First-principles data

DyNiAl (space group P-62m) was studied in DFT (r2SCAN), where its field gradient Vzz (Al) equals -0.60 ×10²¹ V/m², its field gradient's asymmetry (Al) equals 0.69, its quadrupole coupling size (Al) equals 2.12 MHz and its highest NQR line (Al) equals 0.589 MHz. Nd$_2$MgIrO$_6$ (space group P2$_1$/c, no. 14) was studied in DFT (r2SCAN), where its electron mass (along b) equals 4.8 m_e, its electron mass (at 20° from the normal to the ab plane) equals 10 m_e and its electron mass (at 15° from [10−1]) equals 28 m_e. Mg$_4$Te$_3$Se (space group P$\bar{4}$m2, no. 115) was studied in hybrid DFT (HSE06), where its calculated band gap equals 3.06 eV. Within DFT (r2SCAN), Ca$_2$SnO$_4$ (space group P$\bar{6}$2m, no. 189) is found to have a density of 4.91 g/cm³, an energy above competing phases of 41 meV/atom and a cohesive energy of 5.38 eV/atom. LaYS2 (space group P4/mmm) was studied in DFT (r2SCAN), where its states at the Fermi level per eV per atom of its element (La 5d) equals 0.71, its states at the Fermi level per eV per atom of its element (La 4f) equals 0.21, its states at the Fermi level per eV per atom of its element (Y 4d) equals 0.94 and its states at the Fermi level per eV per atom of its element (S 3p) equals 0.071. Within DFT (r2SCAN), ScPtZn4 (space group P6/mmm) is found to have an absorption of a small sphere in water (400 to 700 nm) of 21 μm²/μm³ and an absorption of a small sphere in water (700 to 1350 nm) of 4.7 μm²/μm³. Within DFT (r2SCAN), RbNaTeBr$_4$Cl$_2$ (space group C2, no. 5) is found to have a formation energy of -1.26 eV per atom. Within DFT-PBEsol, Mn$_3$FeB$_4$ (space group Pm, no. 6) is found to have a volume of 8.0 Å³ per atom. LuOI (space group P4/nmm, no. 129) (at 300 K) was studied in r2SCAN+rVV10, where its median free path (heat carriers) equals 7.6 nm, its median speed (heat carriers) equals 2.3 km/s and its median lifetime (heat carriers) equals 3.9 ps. Mn$_2$FeGa (space group P4/mmm, no. 123) was studied in DFT (r2SCAN), where its density equals 7.35 g/cm³, its energy above competing phases equals 35 meV/atom, its cohesive energy equals 3.61 eV/atom and its states at Fermi level equals 0.58 per eV per atom. Within DFT-PBEsol, Bi$_{\mathrm{Ge}}$ (4-fold site) in Ba$_2$AuIn$_4$Ge$_3$ (space group C222, no. 21) (1 in 9) is found to have a substitution energy of 0.12 eV. Within DFT (r2SCAN), LaIr2SnSb (space group P4/nmm) is found to have a formation energy of -0.74 eV per atom. Within r2SCAN+U, Li2FeBr4 (space group Cmmm) is found to have a calculated least direct gap of 3.43 eV. NaYbS$_2$ (space group R$\bar{3}$m, no. 166) was studied in DFT (r2SCAN), where its nearest neighbours (Yb–S) equals 2.71 Å and its nearest neighbours (Na–S) equals 2.90 Å. Within r2SCAN+U+rVV10, CsCdVCl$_6$ (space group C2, no. 5) is found to have a volume of 31.5 Å³ per atom. SrCu$_2$Zn$_2$ (space group C2/c, no. 15) was studied in DFT (r2SCAN), where its width of hyperbolic range equals 0.00 eV and its mean interband ε2 from 800 to 2500 nm equals 46. Within PBEsol+SOC, Ta$_2$MoSiC$_4$ (space group P3m1, no. 156) is found to have a density of states within about 0.2 eV of the Fermi level of 0.531 states/eV per atom. Within DFT (r2SCAN), Nd4Si2O7S3 (space group I41/amd) (remark: 4f levels left out) is found to have an energy above hull of 0.0 meV/atom and a density of 5.50 g/cm³. NaBiP4O12 (space group P21/c) was studied in r2SCAN shifted to the HSE06 gap, where its onset of direct absorption at 1 per μm equals 6.41 eV, its calculated onset above band gap equals 0.14 eV, its onset of direct absorption at 10 per μm equals 6.59 eV, its direct absorption at 589 nm equals 0.00 per μm and its efficiency of an ideal solar cell 0.5 μm thick by direct absorption equals 0.0 %. Within DFT (r2SCAN), Al$_2$CO (space group R$\bar{3}$m, no. 166) is found to have a mean phonon frequency (Al) of 383 cm-1, a mean phonon frequency (C) of 669 cm-1 and a mean phonon frequency (O) of 457 cm-1. K$_3$YAc$_2$O$_6$ (space group C2/m, no. 12) was studied in DFT (r2SCAN), where its nearest neighbours (Y–O) equals 2.33 Å, its nearest neighbours (Ac–O) equals 2.53 Å and its nearest neighbours (K–O) equals 2.78 Å. Within DFT (r2SCAN), Ni$_5$GaP (space group P4/mmm, no. 123) (-2% biaxial strain in the (100) plane) is found to have a volume of 11.0 Å³ per atom. Ba4Nb2O9 (space group P-3m1) was studied in DFT (r2SCAN) (remark: has imaginary modes), where its electronic permittivity equals 4.06, its refractive index equals 2.01, its birefringence equals 0.110, its reflectance below the gap equals 0.113, its electronic polarisability equals 30.6 Å³ per formula unit and its highest polar longitudinal frequency equals 815 cm-1. Within r2SCAN+rVV10, Ga$_2$SiTe (space group I$\bar{4}$2d, no. 122) (temperature: 300) is found to have a lattice thermal conductivity along c at 300 K by the Boltzmann equation in r2SCAN of 11.25 W/(m K). Within DFT (r2SCAN), an Al$_3$Sb/a-HfSiO$_4$ gate stack (remark: a learned potential made the glass) is found to have a work function of the parted electrode of 4.315 eV and a unrelaxed work of separation of 1.126 J/m². Within r2SCAN+rVV10, Ba$_2$AcPaAs$_4$ (space group P2/m, no. 10) is found to have a calculated least direct gap with spin-orbit coupling of 0.39 eV. Within r2SCAN with HSE06 band edges, O vacancy in ZnTaO3F (space group P-1) (site 2i at 0.24 0.31 0.5) (remark: further charges may be stable) is found to have a unpaired electrons (charge +2) of 0.00, a unpaired electrons (charge 0) of 0.00 and a unpaired electrons (charge -1) of 1. Within r2SCAN with HSE06 band edges, F$_{\mathrm{O}}$ in Li$_2$GeO$_3$ (space group Cmc2$_1$, no. 36) (site 8b at 0.15 0.18 0.4, in the growth that favours it most) is found to have a formation energy with Fermi level at valence band top (charge +1) of -2.25 eV, a formation energy with Fermi level at valence band top (charge 0) of 1.96 eV and a formation energy with Fermi level at valence band top (charge -1) of 5.84 eV. Within DFT (r2SCAN), MgOs$_2$O$_6$ (space group P4$_2$/mnm, no. 136) is found to have an electron density of states mass of 1.9 m_e, an effective density of conduction states at 300 K of 6.6e+19 per cm³, a distance to the next conduction band of its spin of 0.06 eV, a hole mass of 2.3 m_e, a hole density of states mass of 8.1 m_e and an effective density of valence states at 300 K of 5.8e+20 per cm³. Within r2SCAN+rVV10, Bi2Te2S on PdS2 is found to have a binding energy of 15.24 meV/Å², a spacing of 3.315 Å and an interface dipole of -0.029 eV. Bi$_5$Fe$_2$O$_{12}$ (space group C2/m, no. 12) was studied in DFT (r2SCAN), where its transmittance of daylight through a film 10 nm thick equals 51 %, its plasmonic quality −ε1/ε2 at 633 nm equals 0.00, its reflectance at 633 nm equals 31 %, its contrast of the reflectance between polarisations at 633 nm equals 6 points, its mean ε2 of the transitions between bands from 800 to 2500 nm equals 3.5 and its mean absorption of a small sphere in water from 700 to 1350 nm equals 3.9 μm² per μm³. ZrNbSe$_4$ (space group P2/m, no. 10) was studied in r2SCAN+rVV10, where its barrier to sliding equals 3.09 meV/Å² and its barrier to sliding, at the harder gap if there are two equals 3.09 meV/Å².